| crystal | space group | method | reflectance (450 nm) [%] | reflectance (550 nm) [%] | reflectance (633 nm) [%] | reflectance (650 nm) [%] |
|---|---|---|---|---|---|---|
| Mg2CuSi | Amm2, orthorhombic | r²SCAN | 67 | 64 | 59 | 58 |